Calculated properties

DFT (r2SCAN) gives Ca2LiNTe (P4/mmm) a unit cell volume (Z = 1) of 102.0 Å³.

DFT (r2SCAN) gives PbTl2Na (Fm-3m) a unit cell volume (Z = 4) of 466.4 Å³.

DFT (PBEsol) predicts that antiperovskite InSc3C has a unit cell volume of 91.48 Å³ and a number of formula units Z of 1.

hybrid DFT (HSE06) predicts that GaAgAuPd (I-4m2) has a unit cell volume of 129.0 Å³ and a number of atoms in the cell of 8.

MACE-MPA-0 (machine-learned potential) predicts that MoTaN2 (Imm2) has a unit cell volume (8 atoms) of 83.86 Å³.

DFT (PBEsol) predicts that LaSF (P4/nmm) has a unit cell volume (Z = 2) of 110.5 Å³.

Stillinger-Weber (force field) gives Cd2Zn3SeTe4 (R3m) a unit cell volume (hexagonal axes) of 878.8 Å³ and a number of formula units Z of 3.

DFT (r2SCAN) gives Li9Al10O19 (R3) a unit cell volume (hexagonal axes, Z = 6) of 1890 Å³.

DFT (PBE) predicts that pre-perovskite TiPbO3 (I4/m) has a unit cell volume (40 atoms) of 613.6 Å³ and a volume per atom of 15.34 Å³.

DFT (r2SCAN) predicts that InCsCl3 (Fm-3m) has a unit cell volume of 1330 Å³ and a number of formula units Z of 8.

DFT (PBEsol) gives Pd2BaAs2 (C2/m) a unit cell volume (10 atoms) of 207.9 Å³ and a volume per atom of 20.79 Å³.

r2SCAN+rVV10 gives IrCs2Cl6 (Fm-3m) a unit cell volume of 1034 Å³ and a number of atoms in the cell of 36.

DFT-LDA predicts that WMo3N2 (Pmm2) has a unit cell volume of 139.8 Å³ and a number of atoms in the cell of 12.

DFT (r2SCAN) predicts that AgMg3S4 (Pm-3m) has a unit cell volume of 142.2 Å³, a number of formula units Z of 1 and a volume per atom of 17.77 Å³.

DFT (r2SCAN) gives Ga8P3As3Sb2 (Pm) a unit cell volume of 371.1 Å³ and a number of formula units Z of 1.

vdW-DF3-opt1 gives Cu3PSe4 (P-43m) a unit cell volume of 163.2 Å³ and a number of atoms in the cell of 8.